DFT results

crystal	space group	method	result
Ga4Ge4Te3S	Pm, No. 6	evGW0@r²SCAN	theoretical band gap 1.16 eV
PaHSeCl	R3m, No. 160	r²SCAN+rVV10	permittivity at 633 nm (ε1) 6.5; permittivity at 633 nm (ε2) 0.13
TlBeB3O6	Pna2_1, No. 33	DFT (r2SCAN)	mean Bader basin volume (Tl) 31.0 Å³; mean Bader basin volume (Be) 1.4 Å³; mean Bader basin volume (B) 1.6 Å³; mean Bader basin volume (O) 16.0 Å³
K6SrBr8	Fm-3m, No. 225	DFT (r2SCAN)	bulk modulus 13 GPa